## ZnAg2 [C2/c]
r2SCAN meta-GGA results
volume of the conventional unit cell (12 atoms): 194.3 Å³

## Np3CeS4 [Cmmm]
r2SCAN meta-GGA results
cell volume V (16 atoms): 367.2 Å³

## Cd3BeS2Se2 [R3m]
optB86b-vdW results
unit cell volume (hexagonal axes, Z = 3): 579.7 Å³

## ZnBeMgTe3 [Imm2]
HSE12s results
conventional cell volume (12 atoms): 337.7 Å³

## K2PoI6 [I4/m]
vdW-DF results
cell volume (18 atoms): 866.9 Å³

## CoNaCs3H6 [R-3m]
r2SCAN meta-GGA results
cell volume V (hexagonal axes): 778.8 Å³
number of formula units Z: 3

## Cu3PSb [Pmm2]
DFT (PBE) results
volume of the conventional unit cell: 88.25 Å³
number of formula units Z: 1

## Ni3Mg2P [R-3m]
DFT (PBEsol) results
unit-cell volume (hexagonal axes, Z = 3): 225.9 Å³

## GaIn2P2As [I-4m2]
PET-OMAD-S (machine-learned potential) results
volume of the conventional unit cell (12 atoms): 293.1 Å³
volume per atom: 24.43 Å³

## Co3PtGe2 [P4mm]
HSE06 hybrid DFT results
remark: doubtful
volume of the conventional unit cell: 82.41 Å³
number of formula units Z: 1
volume per atom: 13.73 Å³

## In4AlGaP3Sb3 [Pmm2]
TM results
cell volume: 330.2 Å³
number of atoms in the cell: 12
volume per atom: 27.51 Å³

## Ge3Sn3Se2Te4 [C2/m]
DFT (PBEsol) results
unit cell volume (24 atoms): 643.8 Å³

## Fr3Sn2Br9 [P-3m1]
r2SCAN+rVV10 results
unit cell volume: 505.4 Å³
number of formula units Z: 1
volume per atom: 36.10 Å³

## GaZr2Hf2Si [C2]
r2SCAN+SOC results
cell volume: 233.6 Å³
number of atoms in the cell: 12

## PtW2Ti [Ama2]
PET-OMAD-S (machine-learned potential) results
cell volume V: 246.3 Å³
number of atoms in the cell: 16

## Ni3Cu2 [I4/mmm]
EAM (force field) results
unit cell volume (Z = 2): 114.2 Å³

## AuInSn [Pmn21]
r2SCAN meta-GGA results
unit cell volume (6 atoms): 147.9 Å³

## AlIn2Sc2N5 [R3m]
vdW-DF-cx results
unit cell volume (hexagonal axes): 341.7 Å³
number of atoms in the cell: 30

## ZnPd2Ta [P4/mmm]
r2SCAN meta-GGA results
unit cell volume (4 atoms): 59.89 Å³

## TiHf15O9N15 [R3]
r2SCAN meta-GGA results
unit cell volume (hexagonal axes, Z = 3): 1510 Å³

## Nb2Zr2Sr3O12 [R-3m]
DFT (PBEsol) results
conventional cell volume (hexagonal axes): 791.0 Å³
number of atoms in the cell: 57

## Th3P4-type La3Se4
r2SCAN meta-GGA results
conventional cell volume: 754.6 Å³
number of atoms in the cell: 28

## BiTlCs2Br6 [I4/mmm]
PET-OMAD-S (machine-learned potential) results
cell volume V (20 atoms): 818.8 Å³
volume per atom: 40.94 Å³

## AgLuS2 [I41md]
DFT (PBEsol) results
cell volume V: 324.1 Å³
number of atoms in the cell: 16